First-principles data

zincblende magnesium monosulfide | a model fitted to full electron-phonon transport (PBEsol, on bands fitted to HSE06's) | maximum n-type power factor (direction-averaged, from a model fitted to full matrix elements): 4.4 μW/(cm K²)
AgCd2AlTe4 (I-42m) | a model fitted to full electron-phonon transport (PBEsol, on bands fitted to HSE06's) | maximum n-type power factor (direction-averaged, from a model fitted to full matrix elements): 8.7 μW/(cm K²)